Simulation summary

We ran r²SCAN on AlZnAuSc (No. 216) and found that its unit cell volume is 269.4 Å³ and its number of atoms in the cell is 16.

We ran r²SCAN on In2B3 (Immm) and found that its unit cell volume (10 atoms) is 153.0 Å³.

We ran PET-OMAD-S (machine-learned potential) on SnGaZr₄C₂ (No. 187) and found that its unit cell volume is 136.5 Å³, its number of formula units Z is 1 and its volume per atom is 17.06 Å³.

When W4Mo3 (R-3m) is calculated with r²SCAN+SOC, the unit cell volume (hexagonal axes) is 331.8 Å³, the number of formula units Z is 3 and the volume per atom is 15.80 Å³.

We ran r²SCAN+rVV10 on SnO (P21/c) and found that its unit cell volume is 153.5 Å³ and its number of atoms in the cell is 8.

We ran r²SCAN on TiZrNSe (No. 160) and found that its unit cell volume (hexagonal axes) is 174.7 Å³ and its number of formula units Z is 3.

When pyrochlore neodymium zirconium oxide is calculated with r²SCAN, the unit cell volume (88 atoms) is 1228 Å³.

We ran HSE06+D3(BJ) on ZrPtSe2Te2 (Pm) and found that its unit cell volume (Z = 1) is 140.7 Å³.

When ZnInHfN3 (P63mc) is calculated with r²SCAN, the unit cell volume is 158.6 Å³ and the number of formula units Z is 2.

When LaNiSi (Fdd2) is calculated with HSE06, the unit cell volume (Z = 8) is 487.7 Å³ and the volume per atom is 20.32 Å³.

When Al₂Cu₂Ni (No. 160) is calculated with EAM (force field) (remark: doubtful: it relaxed to a cell whose proportions differ from the given one's by over 8%), the unit cell volume (hexagonal axes) is 205.1 Å³ and the number of atoms in the cell is 15.

We ran optB88-vdW on chromium trifluoride (No. 167) and found that its unit cell volume (hexagonal axes, 24 atoms) is 278.6 Å³.